Computed values

compound, symmetry, theory, result
Mo3Rh, "Pm-3n, #223", hybrid DFT (HSE06), Poisson's ratio (Hill average) 0.332; longitudinal speed of sound in a polycrystal 6.339 km/s; transverse speed of sound in a polycrystal 3.177 km/s; elastic Debye temperature 430.7 K
LaMgRhSi2, "I-4m2, #119", DFT (PBEsol), Poisson's ratio (Hill average) 0.265; longitudinal speed of sound in a polycrystal 5.795 km/s; transverse speed of sound in a polycrystal 3.279 km/s; elastic Debye temperature 411.5 K
AlCoHfRu, "F-43m, #216", hybrid DFT (HSE06), Poisson's ratio (Hill average) 0.233; longitudinal speed of sound in a polycrystal 6.001 km/s; transverse speed of sound in a polycrystal 3.539 km/s; elastic Debye temperature 481.9 K
AlHf3, "Pm-3n, #223", DFT (r2SCAN), Poisson's ratio (Hill average) 0.265; longitudinal speed of sound in a polycrystal 4.140 km/s; transverse speed of sound in a polycrystal 2.341 km/s; elastic Debye temperature 283.3 K
H6NiRb3, "Fm-3m, #225", DFT (LDA), Poisson's ratio (Hill average) 0.267; longitudinal speed of sound in a polycrystal 3.447 km/s; transverse speed of sound in a polycrystal 1.943 km/s; elastic Debye temperature 262.3 K
Ti3Mo5, Im-3m, DFT (r2SCAN), Poisson's ratio (Hill average) 0.461
BCFe2, "Amm2, #38", DFT (PBEsol), Poisson's ratio (Hill average) 0.331; longitudinal speed of sound in a polycrystal 7.977 km/s; transverse speed of sound in a polycrystal 4.009 km/s; elastic Debye temperature 683.4 K